According to r²SCAN, Al2TaW [P4/mmm, tetragonal] has a density of states N(E) averaged over approximately EF ± 0.2 eV of 0.544 states/eV per atom, a mean Fermi speed of 5.349 10⁵ m/s, a direction-averaged Drude plasma frequency of 6.443 eV, a basal-plane Drude plasma energy ħω_p of 6.532 eV, an intraband plasma energy for polarisation parallel to the c axis of 6.262 eV and a directionally averaged resistivity–mean free path product of 8.575 10⁻¹⁶ Ω m².
At the PBE level, β-lithium aluminide [Fd-3m, cubic] shows a density of states N(E) averaged over approximately EF ± 0.2 eV of 0.179 states/eV per atom and a mean Fermi speed of 5.533 10⁵ m/s.
At the r²SCAN level, MnP-type platinum silicide shows a density of states N(E) averaged over approximately EF ± 0.2 eV of 0.208 states/eV per atom.
At the PBEsol level, a (11-20) slab of CuAl [P-6m2, hexagonal] (film thickness 11.0 Å) shows a density of states N(E) averaged over approximately EF ± 0.2 eV of 0.284 states/eV per atom.
At the r²SCAN level, NiMoSi [F-43m, cubic] shows a density of states N(E) averaged over approximately EF ± 0.2 eV of 0.417 states/eV per atom, a mean Fermi speed of 1.740 10⁵ m/s, a near-EF spin polarization of 37.24 % and a largest local spin magnetic moment μ_spin of 1.347 Bohr magnetons.
According to PBEsol, perovskite-type YRh3B [Pm-3m] has a density of states N(E) averaged over approximately EF ± 0.2 eV of 0.684 states/eV per atom, an isotropic shear modulus μ (Hill approximation) of 97.00 GPa, a Young's modulus (Voigt–Reuss–Hill average) of 251.0 GPa, an elastic stiffness constant C11 of 384.1 GPa, an elastic stiffness constant C12 of 112.2 GPa and an elastic stiffness constant C44 of 77.17 GPa.
According to PBEsol, W2Al3 [I4/mmm] has a density of states N(E) averaged over approximately EF ± 0.2 eV of 0.486 states/eV per atom, an isotropic shear modulus μ (Hill approximation) of 65.69 GPa, a Young's modulus (Voigt–Reuss–Hill average) of 173.8 GPa, an elastic stiffness constant C11 of 190.7 GPa, an elastic stiffness constant C12 of 165.8 GPa and an elastic stiffness constant C13 of 118.7 GPa.
According to LDA, SnTiS4 [P2/m, monoclinic] has a density of states N(E) averaged over approximately EF ± 0.2 eV of 0.188 states/eV per atom.
According to r²SCAN, Al2CuRh [P3m1, trigonal] (fixed AgCuAl2 cell) (remark: doubtful) has a density of states N(E) averaged over approximately EF ± 0.2 eV of 0.495 states/eV per atom.
At the r²SCAN level, TaHfCN [P3m1, trigonal] (fixed HfZrCN cell) shows a density of states N(E) averaged over approximately EF ± 0.2 eV of 0.184 states/eV per atom, a mean Fermi speed of 4.528 10⁵ m/s, a direction-averaged Drude plasma frequency of 3.232 eV, a basal-plane Drude plasma energy ħω_p of 2.687 eV, an intraband plasma energy for polarisation parallel to the c axis of 4.111 eV and a directionally averaged resistivity–mean free path product of 25.70 10⁻¹⁶ Ω m².
At the r2SCAN+rVV10 level, B2 AlIr (remark: doubtful) shows a density of states N(E) averaged over approximately EF ± 0.2 eV of 0.202 states/eV per atom.
According to LDA, AlCuIr2 [P4/mmm, tetragonal] has a density of states N(E) averaged over approximately EF ± 0.2 eV of 0.926 states/eV per atom, a mean Fermi speed of 3.122 10⁵ m/s, an isotropic shear modulus μ (Hill approximation) of 111.3 GPa, a Young's modulus (Voigt–Reuss–Hill average) of 293.8 GPa, an elastic stiffness constant C11 of 458.2 GPa and an elastic stiffness constant C12 of 134.5 GPa.